Simulation summary

| Formula | Space group | System | Functional | Remark | Result |
|---|---|---|---|---|---|
| Mg14AlCrO16 | Pmmm | - | r2SCAN+U | - | modulus of the chromium nuclear quadrupole coupling e²Qq/h 28.4 MHz; max. NQR freq. (Cr) 14.7 MHz |
| Mg4YCu2 | R-3m | (10-11) facet, 12.2 Å thick layer | r2SCAN+SOC | doubtful | DOS within ~0.2 eV of E_F 0.387 states/eV per atom |
| LaInS3 | Pnma | - | r2SCAN + spin-orbit coupling | The undoped crystal's own electrons and holes change the coefficient by 10 μV/K or more up to 10¹⁸ per cm³ at 900 K, and the second set's often at heavier doping and lower temperature too. Those values hang on the gap, and on giving electrons and holes the same relaxation time. r2SCAN usually makes a gap too narrow. HSE06 gives these bands a gap of 1.79 eV | S (undoped, τ ∝ 1/DOS, 900 K) -649 μV K⁻¹ |
| Y2CoSn2 | C2/m | - | r2SCAN meta-GGA | - | ρλ figure of merit along the worst transport axis 54.3 ×10⁻¹⁶ Ω m² |